DFT results

Task: estimate the LDA result for Ga1 O4 Sc1 Zn1 [R3m, No. 160].
Answer: unit cell volume (hexagonal axes) 230.2 Å³ and number of formula units Z 3

Task: estimate the PET-MAD-S 1.6 (machine-learned potential) result for Cu2 Hf1 Sb4 Sr1 [P4mm, No. 99].
Answer: unit cell volume 184.2 Å³ and number of atoms in the cell 8

Task: estimate the PBEsol result for Ca1 Ge2 Ir1 V1 [I-4m2, No. 119].
Answer: unit cell volume 176.2 Å³ and number of formula units Z 2

Q: What does HSEsol give for langasite-type catangasite?
A: The cell volume is 277.2 Å³ and the number of atoms in the cell is 23.

Task: estimate the r2SCAN result for LaMnNiSi2 [I-4m2].
Answer: unit cell volume 173.2 Å³, number of atoms in the cell 10 and volume per atom 17.32 Å³

Q: What does r2SCAN give for As3 Fe2 S1 [Pm, No. 6]?
A: The conventional cell volume is 89.94 Å³ and the number of formula units Z is 1.

Task: estimate the HSE06+D3 result for Mo2Se3Te [P2/m].
Answer: cell volume V (12 atoms) 255.5 Å³

Task: estimate the CHGNet 0.3.0 (machine-learned potential) result for Hg1 K4 P2 [R-3m, No. 166].
Answer: conventional cell volume (hexagonal axes) 752.2 Å³, number of formula units Z 3 and volume per atom 35.82 Å³

Task: estimate the PBEsol result for K2 La1 O4 Y1 [P2/m, No. 10].
Answer: cell volume 135.8 Å³, number of formula units Z 1 and volume per atom 16.97 Å³

Q: What does BLYP give for cobalt monoboride [Pnma, No. 62]?
A: The conventional cell volume (8 atoms) is 64.40 Å³ and the volume per atom is 8.050 Å³.

Q: What does r2SCAN give for Al1 Pd1 Pu1 [Imma, No. 74]?
A: The cell volume is 228.8 Å³ and the number of atoms in the cell is 12.

Task: estimate the optPBE-vdW result for Bi1 Zn1 Zr1 [P4/nmm, No. 129].
Answer: conventional cell volume 140.9 Å³ and number of formula units Z 2

Q: What does PBEsol give for Sc3Rh2Sn [P4/mmm]?
A: The unit-cell volume (Z = 1) is 109.0 Å³ and the volume per atom is 18.17 Å³.

Q: What does rev-vdW-DF2 give for HfSnO4 [C2/c]?
A: The unit cell volume (Z = 4) is 273.4 Å³.

Q: What does r2SCAN give for Ba2Zn7In [P-4m2]?
A: The unit cell volume (10 atoms) is 228.5 Å³.

Q: What does r2SCAN give for Ca3 Ge2 O7 [Cmc2_1, No. 36]?
A: The cell volume V is 535.2 Å³, the number of formula units Z is 4 and the volume per atom is 11.15 Å³.

Q: What does PET-MAD-S 1.6 (machine-learned potential) give for LiBaF3 [Pm-3m]?
A: The volume of the unit cell (5 atoms) is 63.15 Å³.

Task: estimate the PBEsol result for SrYGa4 [I-4m2].
Answer: volume of the conventional unit cell 265.8 Å³ and number of formula units Z 2

Q: What does HSE06 give for inverse spinel magnesium orthostannate [Imma, No. 74]?
A: The conventional cell volume is 322.3 Å³ and the number of atoms in the cell is 28.

Q: What does r2SCANh give for Cs1 Ge1 Lu1 O4 [Pna2_1, No. 33]?
A: The unit cell volume (28 atoms) is 578.2 Å³.

Task: estimate the HSE06+D3 result for Br2 I2 Zr1 [C2/c, No. 15].
Answer: conventional cell volume 785.1 Å³ and number of formula units Z 4

Task: estimate the LAK result for germanium antimonide [Fm-3m, No. 225].
Answer: cell volume V (8 atoms) 204.7 Å³

Q: What does PBEsol give for Al1 Ga1 O4 Zn1 [R3m, No. 160]?
A: The conventional cell volume (hexagonal axes, Z = 3) is 217.2 Å³ and the volume per atom is 10.34 Å³.

Q: What does r2SCAN+rVV10 give for As2O [Pmmn]?
A: The unit cell volume is 125.5 Å³ and the number of formula units Z is 2.